Computed values

At the r²SCAN level, La₂Cu₂GeSi in No. 99 shows a conventional cell volume of 129.0 Å³ and a number of formula units Z of 1.

According to rev-vdW-DF2, CoPAs2Cl2 in C2 has a volume of the conventional unit cell (Z = 4) of 516.0 Å³.

According to r²SCAN, NaSr₃RuO₆ in No. 167 has a cell volume (hexagonal axes) of 924.7 Å³ and a number of formula units Z of 6.

According to r²SCAN, NaLiTa2O4 in R3m has a volume of the unit cell (hexagonal axes) of 246.0 Å³, a number of formula units Z of 3 and a volume per atom of 10.25 Å³.

According to GGA-PBEsol, AgSi₂Bi₃ in No. 9 has a cell volume V (24 atoms) of 748.5 Å³ and a volume per atom of 31.19 Å³.

At the PET-OMat-S (machine-learned potential) level, Fe₅Pt₃Ni₄ in No. 6 shows a conventional cell volume of 150.7 Å³, a number of formula units Z of 1 and a volume per atom of 12.56 Å³.

According to r²SCAN, LiScOS in No. 14 has a cell volume V of 238.1 Å³ and a number of formula units Z of 4.

At the GGA-PBE level, KAgSiF₆ in No. 216 shows a unit-cell volume (36 atoms) of 587.8 Å³.